First-principles data

r²SCAN predicts that Fe3PtAl4 in P4/mmm has a density of states at the Fermi level with spin-orbit coupling of 0.42 per eV per atom and a cohesive energy with SOC of 4.59 eV per atom.